r2SCAN+U predicts that trigonal Ni2WO6 [P3, no. 143] has a net spin moment of 0.0 μB/atom.
r2SCAN+U predicts that orthorhombic Mg30FeCrO32 [Pmmm, no. 47] has a shortest Mg–O bond length of 2.00 Å, a shortest Cr–O bond length of 2.07 Å and a shortest Fe–O bond length of 2.08 Å.
r2SCAN+rVV10 with HSE06 band edges gives a chlorine-on-sulfur substitution (Cl_S) in cubic Ag3NbS4 [P-43m, no. 215] a ZPL for capture of a valence-band hole (initial charge state 0) of 1.38 eV, a Franck-Condon shift dFC for capture of a hole by a center of charge 0 of 0.31 eV, a ⟨ħω⟩ (h⁺ capture, initial q = 0) of 27 meV, a lower limit of the Huang-Rhys parameter for hole capture at q = 0 of 11.3, a crossing-point barrier for nonradiative multiphonon hole capture by the center in charge state 0 of 0.91 eV and a luminescence peak if a centre of charge 0 captures a hole radiatively of 1.07 eV.
DFT-HSE06 predicts that germanium-vacancy-assisted migration of germanium-site aluminum in tetragonal germanium dioxide [P4_2/mnm, no. 136] (rutile, q=-5) (remark: The guest and the vacancy have formal charges of one sign, so they may repel, and be kept together only by the definition) has an energy barrier for migration along [1 -1 0] of 2.62 eV and a highest TS energy among impurity hops of 1.98 eV.
DFT-r2SCAN gives tetragonal Ta2Co [I4/mcm, no. 140] (+1% isotropic strain within the (110) plane) a strain along the (110) plane normal of -1.128 %.
DFT-r2SCAN gives hexagonal Pt3In2 [P6_3/mmc, no. 194] (-3% strain along [1-100], no Poisson relaxation) (remark: doubtful) an electronic density of states near the Fermi level (within about 0.4 eV) of 0.204 states/eV per atom.
r2SCAN with HSE06 band edges gives an aluminum-on-magnesium substitution (Al_Mg) in tetragonal Ag2MgSiS4 [I-4, no. 82] (in the growth limit that most favours this defect) (remark: further charges may be stable) a formation energy at the VBM for charge state +1 of -0.83 eV and a formation energy at the VBM for charge state -1 of 4.91 eV.
r2SCAN with HSE06 band edges predicts that Sc on SiGe(110) has a Schottky barrier Φn of 0.46 eV and a Schottky barrier Φp of 0.58 eV.
DFT-r2SCAN gives rhombohedral NbRuNiSi3 [R3m, no. 160] a density ρ of 6.184 g/cm³, a ⟨dNN⟩ of 2.411 Å, a lattice parameter a of 3.931 Å, a c-axis length of 20.28 Å and a mean distance between the niobium site and the 10 closest atoms of 2.684 Å.
r2SCAN+U+rVV10 predicts that Cs3V2Br9 [P63/mmc] has a Vzz(V) of 7.00 ×10²¹ V/m², an asymmetry parameter of the electric field gradient at V of 0.00, a V quadrupolar coupling constant CQ (absolute value) of 8.80 MHz and a frequency of the uppermost V NQR line of 1.88 MHz.
DFT-r2SCAN gives orthorhombic NbW [Cmmm, no. 65] a cell volume per atom of 17 Å³ per atom.
r2SCAN with spin-orbit coupling gives Bi2OS2 [P4/nmm] an E_inv (r2SCAN, negative for inverted bands) of 2.30 eV.
DFT-r2SCAN gives monoclinic Ca5Al2Si3O14 [C2/c, no. 15] a band center of the strongest IR absorption of 476 1/cm, an integrated intensity of the strongest infrared absorption band of 2081 km/mol, a total IR intensity of 19386 km/mol and a frequency of the highest polar LO mode of 1139 1/cm.
DFT-r2SCAN gives triclinic K2HgAcF8 [P-1, no. 2] a NV (300 K) of 1.1e+21 cm⁻³, a splitting between the top valence band and the next same-spin band of 0.24 eV and an energy separation between the spin-up and spin-down valence-band maxima of 0.16 eV.
DFT-r2SCAN predicts that interstitial Li in BiAl(BO3)2 [R-3] has a binding energy of a single interstitial Li atom of -0.49 eV, a voltage on addition of one Li atom of -0.49 V, a relaxation volume of one Li interstitial of 13.6 Å3 and a net cell magnetic moment change ΔM for one added Li atom of 1 μ_B.
r2SCAN+rVV10 predicts that triclinic KLiAg2Cl6 [P1, no. 1] has a n(K 3p) per atom summed over filled states of 6.0, a K 3p-band center vs. EF (occupied states) of -12.26 eV, a n(Ag 4d) per atom summed over filled states of 9.5, an Ag 4d-band center vs. EF (occupied states) of -3.60 eV, a n(Cl 3p) per atom summed over filled states of 5.6 and a Cl 3p-band center vs. EF (occupied states) of -2.48 eV.
r2SCAN+rVV10 with HSE06 band edges predicts that an arsenic-on-selenium substitution (As_Se) in orthorhombic RbAgSe4 [P2_12_12_1, no. 19] (at (0.14, 0.36, 0.82), Wyckoff 4a) has a ZPL for capture of a valence-band hole (initial charge state -1) of 1.02 eV, a Franck-Condon shift dFC for capture of a hole by a center of charge -1 of 0.25 eV, a ⟨ħω⟩ (h⁺ capture, initial q = -1) of 14 meV, a lower limit of the Huang-Rhys parameter for hole capture at q = -1 of 18.1, a crossing-point barrier for nonradiative multiphonon hole capture by the center in charge state -1 of 0.58 eV and a luminescence peak if a centre of charge -1 captures a hole radiatively of 0.77 eV.
DFT-r2SCAN predicts that orthorhombic BaNiNpS3 [Cmcm, no. 63] has an energy above hull (E_hull) of 0.0 meV/atom, a cohesive energy (E_coh) of 5.15 eV atom⁻¹, a density ρ of 6.44 g/cm³ and a ΔEf with SOC of -1.818 eV atom⁻¹.
r2SCAN+U predicts that trigonal Ca2MnO3 [P-3m1, no. 164] has an energy above hull (E_hull) of 20 meV/atom and a density ρ of 3.97 g/cm³.
DFT-r2SCAN gives triclinic CsNaHg2F8 [P-1, no. 2] a n(Cs 5p) per atom summed over filled states of 6.0, a Cs 5p-band center vs. VBM (occupied states) of -5.23 eV, a n(Hg 5d) per atom summed over filled states of 9.5, a Hg 5d-band center vs. VBM (occupied states) of -5.20 eV, a n(F 2p) per atom summed over filled states of 5.6 and a F 2p-band center vs. VBM (occupied states) of -2.26 eV.
r2SCAN+rVV10 predicts that monoclinic In3AsP2 [Cc, no. 9] (evaluated at temperature T = 600 K) has a lattice thermal conductivity along the a axis of 13 W/m·K, a phonon thermal conductivity along b of 12 W/m·K and a c-axis lattice thermal conductivity of 12 W/m·K.
DFT-r2SCAN gives TaOsSb [F-43m] a bulk elastic modulus of 206 GPa.
r2SCAN+rVV10 predicts that CdI2-type zirconium ditelluride has a net spin moment of 0.0 μB/atom.
r2SCAN+rVV10 gives C9H16O5S [P21] a n(C 2p) per atom summed over filled states of 2.7, a C 2p-band center vs. VBM (occupied states) of -5.18 eV, a n(H 1s) per atom summed over filled states of 0.7, a H 1s-band center vs. VBM (occupied states) of -5.21 eV, a n(O 2p) per atom summed over filled states of 4.6 and an O 2p-band center vs. VBM (occupied states) of -3.93 eV.